Calculated properties

MACE-MPA-0 (machine-learned potential) gives CdZrGeO5 [C2/c] a lowest optical phonon at the zone centre (negative if imaginary) of -41.19 cm⁻¹. MACE-MPA-0 (machine-learned potential) gives LaRh2B2C [I4/mmm] (on the lattice of LaRh2B2N) a lowest optical phonon at the zone centre (negative if imaginary) of 101.5 cm⁻¹. PBEsol gives Fe4PdPt3 [I4/mmm] a lowest optical phonon at the zone centre (negative if imaginary) of 78.22 cm⁻¹. PET-OMat-S (machine-learned potential) predicts that Cu2CdSiSe4 [Pmn21] (+2% uniaxial strain along [100], other dimensions held) has a lowest optical phonon at the zone centre (negative if imaginary) of 31.53 cm⁻¹.